2D heterostructure SnSe2/PtSe2 by r²SCAN+rVV10 → binding energy per unit area 13.8 meV/Å², interlayer spacing 3.44 Å, interface dipole -0.0532 eV
2D heterostructure In2Se3-tet/MoSi2N4 by r²SCAN+rVV10 → binding energy per unit area 15.87 meV/Å², interlayer spacing 3.35 Å, interface dipole 0.11 eV
2D heterostructure MoxW1−xTe2 (x = 0.25)/MoSe2 by r²SCAN+rVV10 → binding energy per unit area 17.43 meV/Å², interlayer spacing 3.693 Å, interface dipole -0.092 eV
2D heterostructure ZrSe2/In2Se3-oct by r²SCAN+rVV10 → binding energy per unit area 13.30 meV/Å², interlayer spacing 3.393 Å, interface dipole -0.014 eV
SnSb2Te4 on GeS by r²SCAN+rVV10 → binding energy per unit area 17.9 meV/Å², interlayer spacing 3.29 Å, interface dipole -0.0423 eV
2D heterostructure Bi2Se3/In2Se3-oct by r²SCAN+rVV10 → binding energy per unit area 13.6 meV/Å², interlayer spacing 3.34 Å
WSi2N4 on SnSb2Te4 by r²SCAN+rVV10 → binding energy per unit area 16.4 meV/Å², interlayer spacing 3.54 Å, interface dipole -0.154 eV
2D heterostructure AlOCl/SiH by r²SCAN+rVV10 → binding energy per unit area 7.24 meV/Å², interlayer spacing 2.72 Å, interface dipole -0.0459 eV